LaYRh4In2 (space group P-6m2, hexagonal) was studied in r2SCAN meta-GGA, where its ε2^inter(3 eV) equals 11 and its ε2^inter(5 eV) equals 7.8.

Within r²SCAN+U+rVV10, KCrBrCl2 (space group P4/mmm, tetragonal) is found to have an ε2^inter(0.5 eV) of 4.9, an ε2^inter(0.75 eV) of 4.3, an ε2^inter(1 eV) of 5.7, an ε2^inter(1.25 eV) of 1.7, an ε2^inter(1.5 eV) of 0.50 and an ε2^inter(2 eV) of 0.12.

Ca3InAs2N (space group Immm, orthorhombic) was studied in r2SCAN meta-GGA, where its ε2^inter(3 eV) equals 15 and its ε2^inter(5 eV) equals 7.4.

CaLaAg2 (space group P4/mmm) was studied in r2SCAN meta-GGA, where its ε2^inter(3 eV) equals 5.7 and its ε2^inter(5 eV) equals 5.8.

Within r²SCAN+rVV10, Ag3Br4 (space group I41/amd, tetragonal) is found to have an ε2^inter(3 eV) of 0.60 and an ε2^inter(5 eV) of 2.3.

Within r2SCAN meta-GGA, RhPd5In6 (space group Cmmm, orthorhombic) is found to have an ε2^inter(0.5 eV) of 49, an ε2^inter(0.75 eV) of 16, an ε2^inter(1 eV) of 6.4, an ε2^inter(1.25 eV) of 3.6, an ε2^inter(1.5 eV) of 2.7 and an ε2^inter(2 eV) of 5.0.

LaNiZn2Ga (space group P4/mmm, tetragonal) was studied in r2SCAN meta-GGA, where its ε2^inter(3 eV) equals 12 and its ε2^inter(5 eV) equals 7.8.

Sr3Pt2Au (space group Cmmm, orthorhombic) was studied in r2SCAN meta-GGA, where its ε2^inter(0.5 eV) equals 9.2, its ε2^inter(0.75 eV) equals 5.8, its ε2^inter(1 eV) equals 6.7, its ε2^inter(1.25 eV) equals 9.7, its ε2^inter(1.5 eV) equals 15 and its ε2^inter(2 eV) equals 18.

Mg2RhTe (space group Cmcm, orthorhombic) was studied in r2SCAN meta-GGA, where its ε2^inter(0.5 eV) equals 13, its ε2^inter(0.75 eV) equals 5.8, its ε2^inter(1 eV) equals 4.9, its ε2^inter(1.25 eV) equals 3.7, its ε2^inter(1.5 eV) equals 4.6 and its ε2^inter(2 eV) equals 9.1.

Within r2SCAN meta-GGA, La2Ni3AgSb4 (space group P-4m2, tetragonal) is found to have an ε2^inter(3 eV) of 12 and an ε2^inter(5 eV) of 8.8.

Within r2SCAN meta-GGA, Ir3Cu (space group C2/m, monoclinic) is found to have an ε2^inter(3 eV) of 18 and an ε2^inter(5 eV) of 6.9.

Within r2SCAN meta-GGA, MgV2Rh3 (space group P4/mmm, tetragonal) is found to have an ε2^inter(0.5 eV) of 83, an ε2^inter(0.75 eV) of 51, an ε2^inter(1 eV) of 47, an ε2^inter(1.25 eV) of 41, an ε2^inter(1.5 eV) of 37 and an ε2^inter(2 eV) of 28.

CaLa2SiN (space group P4/mmm) was studied in r2SCAN meta-GGA, where its ε2^inter(3 eV) equals 12 and its ε2^inter(5 eV) equals 8.2.

Sr2NiAuIn4 (space group Amm2) was studied in r2SCAN meta-GGA, where its ε2^inter(0.5 eV) equals 47, its ε2^inter(0.75 eV) equals 37, its ε2^inter(1 eV) equals 29, its ε2^inter(1.25 eV) equals 25, its ε2^inter(1.5 eV) equals 20 and its ε2^inter(2 eV) equals 19.

Sc3HfZr (space group C2/m, monoclinic) was studied in r2SCAN meta-GGA, where its ε2^inter(0.5 eV) equals 65, its ε2^inter(0.75 eV) equals 42, its ε2^inter(1 eV) equals 29, its ε2^inter(1.25 eV) equals 27, its ε2^inter(1.5 eV) equals 24 and its ε2^inter(2 eV) equals 21.

Within r2SCAN meta-GGA, ScMg2Ir (space group Cmcm, orthorhombic) is found to have an ε2^inter(3 eV) of 12 and an ε2^inter(5 eV) of 7.3.